DFT results

When Co₃PtAl₄ [Im3̄m, No. 229] is calculated with r2SCAN+SOC, the N(E) within ~0.4 eV of E_F is 0.351 states/eV per atom, the largest local spin magnetic moment μ_spin is 0.800 μ_B, the largest single-atom μ_orb (magnitude) is 0.018 μ_B and the ΔH_mix relative to CoAl (Pm3̄m) and PtAl (Pm3̄m) is -0.599 meV atom⁻¹. When Heusler Fe₂MnGe is calculated with r2SCAN, the unscreened Drude plasma frequency ħω_p is 2.83 eV, the energy of the lowest-lying plasmon is 20.92 eV, the fraction of incident sunlight absorbed by an opaque specimen is 43 %, the luminous transmittance of a 10 nm thick film is 21 % and the average interband contribution to Im(ε) in the 800–2500 nm range is 38. When SmSF [P4/nmm] (at 300 K) is calculated with r2SCAN, the cubic anharmonic force as a percentage of the harmonic force at classical thermal displacements is 14, the four-phonon percentage of the total scattering rate of heat-carrying phonons is 5 and the coherence contribution to lattice thermal conductivity in percent is 3. We ran r2SCAN on Ca₆TaO₈ [Fm3̄m, No. 225] and found that its μ_0M is 0.013 T and its Fermi-level spin polarization is 19 %. We ran r2SCAN on 57SiO₂–29HfO₂–14PbO glass (mol%) (remark: a learned potential made the glass) and found that its low-frequency dielectric constant is 8.687. We ran r2SCAN with HSE06 band edges on Ge_As in chalcopyrite BeGeAs₂ and found that its emission FWHM at room temperature for electron capture in charge state 0 is 0.24 eV. When the (001) face of AgFeV₂O₇ [P1̄, No. 2] (O-terminated, with Ag beneath, from the bulk band edges) is calculated with r2SCAN+U, the surface ionization potential is 6.97 eV. When Ba₃LaRhO₆ [R3̄c, No. 167] (temperature: 600 K) is calculated with r2SCAN, the ω at 50% κ_ph accumulation is 57 cm⁻¹ and the ω at 90% κ_ph accumulation is 166 cm⁻¹. When CaCoPtGe2 [I-4m2] is calculated with r2SCAN, the principal EFG component V_zz at the Ca site is -1.21 ×10²¹ V/m², the η_Q(Ca) is 0.03, the modulus of the calcium nuclear quadrupole coupling e²Qq/h is 1.19 MHz, the maximum calcium nuclear quadrupole resonance (NQR) frequency is 0.256 MHz and the η_Q(Co) is 0.14. We ran r2SCAN on Ni₂Zn₂Ga [C2/m, No. 12] (remark: metallic, and in good metals electrons carry most of the heat) and found that its Pugh ratio (K/G) is 3.03, its speed of longitudinal sound waves is 5.01 km/s, its transverse sound velocity is 2.40 km/s, its average sound velocity is 2.70 km/s, its Debye temp. is 348 K and its theoretical minimum κ_L is 1.0 W/(m K). When strontium bromate [Cc, No. 9] is calculated with r2SCAN, the ε_∞ is 2.89, the refractive index (RI) is 1.70, the birefringence Δn is 0.046, the normal-incidence reflectance below the band gap is 0.067, the high-frequency polarizability α_∞ is 13.2 Å³ per formula unit and the highest polar longitudinal optical phonon frequency is 874 cm⁻¹. When AuZn3 [P63/mmc] is calculated with HSE06, the N(E) within ~0.2 eV of E_F is 0.207 states/eV per atom. We ran r2SCAN on La₁₂Cu₅Sn [Immm, No. 71] and found that its worst-axis resistivity scaling figure of merit ρ_0 × λ is 33.7 ×10⁻¹⁶ Ω m². When MgHg₂ZnS₄ [I4̄2m, No. 121] is calculated with r2SCAN+rVV10, the bulk modulus is 66 GPa. When Mo₄Cr₃WMn₄Mg₄ [P4̄3m, No. 215] is calculated with r2SCAN (remark: doubtful), the volume is 15.7 Å³ per atom. When Tl₂Au₂UTe₄ [C2/m, No. 12] is calculated with r2SCAN+rVV10, the average atomic basin volume of thallium from Bader analysis is 30.8 Å3, the average atomic basin volume of gold from Bader analysis is 23.8 Å3, the average atomic basin volume of uranium from Bader analysis is 22.1 Å3 and the average atomic basin volume of tellurium from Bader analysis is 35.2 Å3. We ran r2SCAN+rVV10 on the W(110)/SrHfO₃(001) (orthorhombic perovskite structure) interface and found that its vertical distance across the interface is 1.45 Å. We ran r2SCAN on rubidium triborate [P2₁2₁2₁, No. 19] and found that its hydrostatic pressure coefficient of the energy gap is 250 meV/GPa, its calculated change in band gap per unit volumetric strain is -6.04 eV, its calculated dE_g^dir/d ln V is -5.71 eV and its K is 24.2 GPa. When TiVMoAl [F-43m] is calculated with r2SCAN, the lightness (L*) is 78, the a* value is 0.00, the yellowness (b*) is -2 and the colour coordinate C* (CIELAB) is 2. When SrYCu₂O₅ [P4/mmm, No. 123] is calculated with r2SCAN, the formation energy relative to the convex hull is 43 meV atom⁻¹, the cohesion energy is 5.23 eV atom⁻¹ and the density ρ is 5.95 g/cm3. We ran r2SCAN+rVV10 on SiSe2 [I4/mcm] (remark: has imaginary modes) and found that its minimum phonon frequency (negative if imaginary) is -10 cm⁻¹ and its highest phonon frequency ω_max is 522 cm⁻¹. When the (101) face of YNiSn₃ [Pbcm, No. 57] (without spin polarization) is calculated with r2SCAN, the E_surf is 0.95 J m-2. When RbZnCoH₆ [P312, No. 149] is calculated with RPA@r2SCAN (remark: doubtful: it includes the strain energy of another functional's geometry), the formation energy from the elements is -0.08 eV atom⁻¹. We ran r2SCAN+rVV10 on Ba2Pt2Sb [C2/c] and found that its principal EFG component V_zz at the Ba site is 11.3 ×10²¹ V/m², its η_Q(Ba) is 0.99, its modulus of the barium nuclear quadrupole coupling e²Qq/h is 64.4 MHz, its maximum barium nuclear quadrupole resonance (NQR) frequency is 37.1 MHz, its principal EFG component V_zz at the Sb site is 18.1 ×10²¹ V/m² and its η_Q(Sb) is 0.60.